DFT results

yttrium zirconium arsenide YZrAs [P4/nmm]; optB88-vdW; cell volume (Z = 2) 134.8 Å³
FeCoNi [I4mm]; GGA-PBEsol; cell volume 63.95 Å³; number of atoms in the cell 6
In7NAs3P3 [R3m]; r²SCAN; cell volume (hexagonal axes, Z = 3) 1065 Å³
CsNbMo2S6 [Amm2]; r2SCAN+rVV10; cell volume (Z = 12) 2900 Å³
ordered Sr2Zn0.5Cd0.5 [Cmmm]; r2SCAN+SOC; cell volume (12 atoms) 468.5 Å³
MgZrBi [P4/nmm]; r2SCAN+rVV10; cell volume (6 atoms) 142.0 Å³
Ta-W compound TaW [Imma]; r²SCAN; cell volume (Z = 4) 135.4 Å³
Bi2SbAsS6Se2 [P1]; HSE; cell volume (Z = 1) 373.8 Å³
In3SbS3 [Cm]; GGA-PBEsol; cell volume 427.2 Å³; number of atoms in the cell 14
GePbCSn [P3m1]; r²SCAN; cell volume 179.1 Å³; number of formula units Z 2
Na-Zn-Sn-Bi compound NaZnSnBi [P212121]; r²SCAN; cell volume 449.0 Å³; number of atoms in the cell 16; volume per atom 28.06 Å³
vanadium cobalt germanide VCoGe2 [P4/nmm]; r²SCAN; cell volume (8 atoms) 107.5 Å³